Calculated properties

crystal	symmetry	case	functional	result
delafossite CuAlO2	R-3m	conduction electrons	r²SCAN + spin-orbit coupling	maximum power factor divided by relaxation time at 600 K with a Seebeck coefficient magnitude of at least 100 μV/K 13 ×10¹⁰ W/(m K² s)
Ca5Ge3O11	P-1	-	r2SCAN	second-order elastic constant C11 124 GPa; second-order elastic constant C12 66.2 GPa; second-order elastic constant C13 37.1 GPa; second-order elastic constant C22 148 GPa; second-order elastic constant C23 55.9 GPa; second-order elastic constant C33 170 GPa
AgCuTiTe3	C2/m	-	HSE06 + spin-orbit coupling	intrinsic S at 300 K 268 μV K⁻¹; intrinsic S at 600 K 96 μV K⁻¹; intrinsic S at 900 K 62 μV K⁻¹
Hf2FeB2	Cmmm	-	r2SCAN	total DOS at the Fermi energy calculated with SOC 0.42 per eV per atom; atomisation energy per atom including spin-orbit effects 6.45 eV atom⁻¹